{"formula": "TiIn3", "sg": "I4/mmm", "xc": "MACE-MPA-0 (machine-learned potential)", "volume of the conventional unit cell [Å³]": 170.1, "number of atoms in the cell": 8, "volume per atom [Å³]": 21.27}
{"formula": "Rb7Hf32Cl39", "sg": "C2/m", "xc": "r²SCAN+rVV10", "volume of the conventional unit cell [Å³]": 3834, "number of atoms in the cell": 156}
{"formula": "Ti4Pt4Sn3Si", "sg": "P-43m", "xc": "r2SCAN", "volume of the conventional unit cell (12 atoms) [Å³]": 228.4, "volume per atom [Å³]": 19.03}
{"formula": "BaSrZnAs2", "sg": "Cmc21", "xc": "HSE06", "volume of the conventional unit cell [Å³]": 579.8, "number of formula units Z": 4}
{"formula": "Ba3GaSbO7", "sg": "I4mm", "xc": "HSE06", "volume of the conventional unit cell (24 atoms) [Å³]": 359.3}
{"formula": "SrIn2P2", "sg": "P63/mmc", "xc": "PBEsol", "volume of the conventional unit cell (Z = 2) [Å³]": 257.4, "volume per atom [Å³]": 25.74}
{"formula": "Nb2Co", "sg": "P-3m1", "xc": "PBEsol", "volume of the conventional unit cell [Å³]": 90.24, "number of formula units Z": 2, "volume per atom [Å³]": 15.04}
{"formula": "AgCuF5", "sg": "P-1", "xc": "r²SCAN+U", "volume of the conventional unit cell [Å³]": 94.99, "number of formula units Z": 1}
{"formula": "beryllium oxide", "sg": "Fm-3m", "xc": "HSE06", "volume of the conventional unit cell [Å³]": 46.88, "number of atoms in the cell": 8}
{"formula": "Cu2ZnSiSeSTe2", "sg": "Cm", "xc": "HSE06", "volume of the conventional unit cell (16 atoms) [Å³]": 372.2}
{"formula": "VTaGe4", "sg": "P-1", "xc": "r²SCAN+SOC", "volume of the conventional unit cell (6 atoms) [Å³]": 91.95}
{"formula": "FeCoGaSi", "sg": "F-43m", "xc": "r2SCAN", "volume of the conventional unit cell (16 atoms) [Å³]": 176.2}
{"formula": "Hg4SeS3", "sg": "Pm", "xc": "PET-OMat-S+D3(BJ) (machine-learned potential)", "volume of the conventional unit cell [Å³]": 199.7, "number of formula units Z": 1}
{"formula": "Ca3Rh4Si4", "sg": "I-43m", "xc": "r2SCAN", "volume of the conventional unit cell [Å³]": 405.9, "number of atoms in the cell": 22, "volume per atom [Å³]": 18.45}
{"formula": "Ba8Zr5W2O24", "sg": "Cmmm", "xc": "r2SCAN", "volume of the conventional unit cell (78 atoms) [Å³]": 1170}
{"formula": "manganese bismuth telluride", "sg": "R-3m", "xc": "r²SCAN+rVV10, at 300 K with vibrations", "volume of the conventional unit cell (hexagonal axes, 21 atoms) [Å³]": 680.6}
{"formula": "Rb4HClBr2", "sg": "P2/m", "xc": "r2SCAN", "volume of the conventional unit cell (Z = 1) [Å³]": 296.6}
{"formula": "Al3BP3Sb", "sg": "P3m1", "xc": "r2SCAN", "volume of the conventional unit cell (8 atoms) [Å³]": 161.9}
{"formula": "Lu3Sc3Ru4Al2", "sg": "I4/mmm", "xc": "PBEsol", "volume of the conventional unit cell [Å³]": 430.9, "number of atoms in the cell": 24}
{"formula": "SrCaZn2Te2O10", "sg": "C2", "xc": "HSE06", "volume of the conventional unit cell [Å³]": 428.0, "number of atoms in the cell": 32}
{"formula": "PdNiGe2", "sg": "Pmn21", "xc": "optB86b-vdW", "volume of the conventional unit cell (8 atoms) [Å³]": 120.6}
{"formula": "Cs4Hg3Zn3Ge2Se12", "sg": "C2", "xc": "r2SCAN", "volume of the conventional unit cell (96 atoms) [Å³]": 3014}
{"formula": "LiTi2IO6", "sg": "R3", "xc": "r2SCAN", "volume of the conventional unit cell (hexagonal axes) [Å³]": 337.5, "number of atoms in the cell": 30, "volume per atom [Å³]": 11.25}
{"formula": "Ru2VGe", "sg": "Fm-3m", "xc": "optB88-vdW", "volume of the conventional unit cell (16 atoms) [Å³]": 218.7}